{"formula": "Ni4GeS4Se", "sg": "#160", "xc": "N12", "electronic DOS in a window of about ±0.2 eV centered on the Fermi energy [states/eV per atom]": 0.604}
{"formula": "TaVW2", "sg": "#44", "case": "lattice fixed to that of TaNbW2", "xc": "HSE06 hybrid DFT", "electronic DOS in a window of about ±0.2 eV centered on the Fermi energy [states/eV per atom]": 0.731, "average band velocity magnitude at EF [10⁵ m/s]": 4.934}